Within r2SCAN, Bi2Pd4Sb2Zr3 in I-42m is found to have an average Bader charge of Zr of 1.67 e, an average Bader charge of Pd of -0.99 e, an average Bader charge of Bi of -0.18 e and an average Bader charge of Sb of -0.34 e.
CuGdSSe2Sn in Cmcm was studied in r2SCAN, where its average Bader charge of Gd equals 1.82 e, its average Bader charge of Cu equals 0.34 e, its average Bader charge of Sn equals 1.08 e, its average Bader charge of Se equals -1.04 e and its average Bader charge of S equals -1.16 e.
Within r2SCAN, GaRuV2 in F-43m is found to have an average Bader charge of V of 0.77 e, an average Bader charge of Ru of -1.35 e and an average Bader charge of Ga of -0.20 e.
Within r2SCAN, CaGa6Mg in Pmm2 is found to have an average Bader charge of Ca of 1.33 e, an average Bader charge of Mg of 1.45 e and an average Bader charge of Ga of -0.46 e.
Within r2SCAN, Al11Sc9Zr4 in Cmmm is found to have an average Bader charge of Sc of 1.22 e, an average Bader charge of Zr of 0.53 e and an average Bader charge of Al of -1.19 e.
Br2Cl4Cs2Pa in C2/m was studied in r²SCAN+rVV10, where its average Bader charge of Cs equals 0.88 e, its average Bader charge of Pa equals 2.42 e, its average Bader charge of Br equals -0.67 e and its average Bader charge of Cl equals -0.71 e.
Within r2SCAN, GaS4SrY in P2_1/m is found to have an average Bader charge of Sr of 1.59 e, an average Bader charge of Y of 2.06 e, an average Bader charge of Ga of 1.28 e and an average Bader charge of S of -1.23 e.
F8RaY2 in C2/m was studied in r2SCAN, where its average Bader charge of Ra equals 1.79 e, its average Bader charge of Y equals 2.41 e and its average Bader charge of F equals -0.83 e.
Ag4LaY3 in P4/mmm was studied in r2SCAN, where its average Bader charge of La equals 1.31 e, its average Bader charge of Y equals 1.58 e and its average Bader charge of Ag equals -1.51 e.
LuPd2Th in Amm2 was studied in r2SCAN, where its average Bader charge of Lu equals 1.60 e, its average Bader charge of Th equals 1.58 e and its average Bader charge of Pd equals -1.59 e.
As2AuHf6 in P-62m was studied in r2SCAN, where its average Bader charge of Hf equals 1.03 e, its average Bader charge of Au equals -2.40 e and its average Bader charge of As equals -1.89 e.
AuPt5 in C2/m was studied in r2SCAN, where its average Bader charge of Pt equals -0.01 e and its average Bader charge of Au equals 0.04 e.
In3IrMg3Rh2 in P-62m was studied in r2SCAN, where its average Bader charge of Mg equals 1.57 e, its average Bader charge of Rh equals -1.29 e, its average Bader charge of Ir equals -2.41 e and its average Bader charge of In equals 0.09 e.
Within r2SCAN, Ga3La2Pt4 in Cmce is found to have an average Bader charge of La of 1.59 e, an average Bader charge of Pt of -1.14 e and an average Bader charge of Ga of 0.46 e.
CsKReS4 in P2_1/m was studied in r²SCAN+rVV10, where its average Bader charge of Cs equals 0.83 e, its average Bader charge of K equals 0.83 e, its average Bader charge of Re equals 1.35 e and its average Bader charge of S equals -0.75 e.
Al4IrPd2Sr in R-3m was studied in r2SCAN, where its average Bader charge of Sr equals 1.32 e, its average Bader charge of Ir equals -3.23 e, its average Bader charge of Pd equals -1.97 e and its average Bader charge of Al equals 1.46 e.
CsKPdTe2 in Imm2 was studied in r²SCAN+rVV10, where its average Bader charge of Cs equals 0.72 e, its average Bader charge of K equals 0.80 e, its average Bader charge of Pd equals -0.23 e and its average Bader charge of Te equals -0.65 e.
NiCuAuZn in Pmmm was studied in r2SCAN, where its average Bader charge of Ni equals 0.04 e, its average Bader charge of Cu equals 0.16 e, its average Bader charge of Au equals -0.67 e and its average Bader charge of Zn equals 0.47 e.
AlCaGa in P6_3mc was studied in r2SCAN, where its average Bader charge of Ca equals 1.30 e, its average Bader charge of Ga equals -1.65 e and its average Bader charge of Al equals 0.34 e.
Cl3CrRb in P-1 was studied in r²SCAN+U+rVV10, where its average Bader charge of Rb equals 0.88 e, its average Bader charge of Cr equals 1.36 e and its average Bader charge of Cl equals -0.75 e.
Within r2SCAN, Ge10Li8Sm7 in Cmmm is found to have an average Bader charge of Li of 0.83 e, an average Bader charge of Sm of 1.44 e and an average Bader charge of Ge of -1.67 e.
Within r2SCAN, CaCuSi in P63/mmc is found to have an average Bader charge of Ca of 1.42 e, an average Bader charge of Cu of -0.66 e and an average Bader charge of Si of -0.77 e.
Within r2SCAN, Ca2F8Si in C2/m is found to have an average Bader charge of Ca of 1.71 e, an average Bader charge of Si of 3.42 e and an average Bader charge of F of -0.86 e.
Within r²SCAN+rVV10, Na2PuTe6Zr2 in C2/m is found to have an average Bader charge of Na of 0.85 e, an average Bader charge of Pu of 1.49 e, an average Bader charge of Zr of 1.78 e and an average Bader charge of Te of -1.13 e.